Calculated properties

Q: What does r2SCAN meta-GGA give for Hf2GeO6 (P-1)?
A: The net moment per formula unit is 0.00 μB.

Task: estimate the DFT-LDA result for MgCoO2 (P3m1) (remark: not the ground state).
Answer: net moment per formula unit 2.65 μB

Q: What does HSE06 hybrid DFT give for MgVN2 (R-3m) (remark: other calculations of this phase find no net moment)?
A: The net moment per formula unit is 1.0 μB.

Q: What does MS0 give for CrAu5 (Cmmm) (remark: other calculations of this phase find no net moment)?
A: The net moment per formula unit is 4.36 μB.

Q: What does r²SCAN+rVV10 give for LaCrSe3 (Pnma)?
A: The net moment per formula unit is 0.00 μB.

Q: What does HSE06 hybrid DFT give for Y2CrMnO6 (P2_1/c) (remark: not the ground state)?
A: The net moment per formula unit is 7.0 μB.

Task: estimate the r2SCAN meta-GGA result for Sr2Mg16Ga (R3m).
Answer: net moment per formula unit 0.00 μB

Q: What does GGA-PBE give for Rb2TaF7 (P-4m2)?
A: The net moment per formula unit is 0.00 μB.

Q: What does WC give for TiMnPd6 (P4/mmm) (remark: other calculations of this phase find no net moment)?
A: The net moment per formula unit is 4.27 μB.

Task: estimate the r2SCAN meta-GGA result for ScZr2Ga2 (P4/mbm).
Answer: net moment per formula unit 1.04 μB

Task: estimate the r2SCAN meta-GGA result for CoRu2Ir3 (P2_1/m).
Answer: net moment per formula unit 0.00 μB

Q: What does r2SCAN meta-GGA give for MgPtIr2O6 (Cmmm)?
A: The net moment per formula unit is 1.63 μB.

Q: What does r2SCAN meta-GGA give for Hf3Fe2Pd2As4 (Pm)?
A: The net moment per formula unit is 4.13 μB.

Q: What does r²SCAN+rVV10 give for Ru2Si2O9 (P1)?
A: The net moment per formula unit is 0.00 μB.

Task: estimate the GGA-PBE result for Bi2Br3F3 (C2/m).
Answer: net moment per formula unit 0.00 μB

Q: What does r2SCAN meta-GGA give for NaBe2F5 (Cc)?
A: The net moment per formula unit is 0.00 μB.

Task: estimate the r²SCAN+rVV10 result for Y2W5O2 (I4/mmm).
Answer: net moment per formula unit 0.00 μB

Q: What does r²SCAN+U give for Ba2Y2Mn4O11 (Cmmm)?
A: The net moment per formula unit is 0.00 μB.

Task: estimate the GGA-PBEsol result for LaCo2Ni2Zn (Ama2) (remark: another spin order may be lower).
Answer: net moment per formula unit 2.54 μB

Q: What does PBE+U give for KMn7O12 (Im-3)?
A: The net moment per formula unit is 26.0 μB.

Task: estimate the r²SCAN+U result for Fe3InO6 (Ia-3).
Answer: net moment per formula unit 0.00 μB

Task: estimate the r²SCANh result for Li5Lu5Mg2O12 (I-4m2).
Answer: net moment per formula unit 0.00 μB

Q: What does r²SCAN+rVV10 give for CoCu (R-3m) (remark: other calculations of this phase find no net moment)?
A: The net moment per formula unit is 1.76 μB.

Task: estimate the GGA-PBE result for LaNiO3 (R-3c).
Answer: net moment per formula unit 0.57 μB

Q: What does HSE06+D3 give for CrOF (Pmn21)?
A: The net moment per formula unit is 0.00 μB.

Q: What does HSE06 hybrid DFT give for SrEuCu2As2 (P-3m1) (remark: another spin order may be lower)?
A: The net moment per formula unit is 7.00 μB.

Task: estimate the r2SCAN meta-GGA result for Pt2MnGa (Fm-3m) (remark: another spin order may be lower).
Answer: net moment per formula unit 4.43 μB

Task: estimate the r2SCAN meta-GGA result for SrNp2N4 (I41/amd).
Answer: net moment per formula unit 4.00 μB

Task: estimate the GGA-PBEsol result for NiAu (R-3m).
Answer: net moment per formula unit 0.47 μB

Task: estimate the r²SCAN+rVV10 result for BaAgSb (P-6m2).
Answer: net moment per formula unit 0.00 μB

Task: estimate the r²SCAN+rVV10 result for Rb2NpPuSe4 (P2/m).
Answer: net moment per formula unit 9.00 μB

Task: estimate the GGA-PBE result for sodium cyanate (Fdd2).
Answer: net moment per formula unit 0.00 μB